formula & symmetry & theory & result \\
\hline
magnesium zinc gallium oxide MgZnGa4O8 & F-43m, #216 & MACE-MPA-0 (machine-learned potential) & unit cell volume 603.6 Å³; number of formula units Z 4; volume per atom 10.78 Å³ \\
lithium silver aluminum fluoride LiAg2AlF6 & Fm-3m, #225 & r²SCAN & unit-cell volume (40 atoms) 442.8 Å³ \\
Mg2BeTe3 & Cc & PBEsol+D3(BJ) & conventional cell volume 674.1 Å³; number of atoms in the cell 24; volume per atom 28.09 Å³ \\
magnesium hafnate (MgHfO3) & R-3, #148 & r²SCAN & unit cell volume (hexagonal axes, 30 atoms) 343.8 Å³; volume per atom 11.46 Å³ \\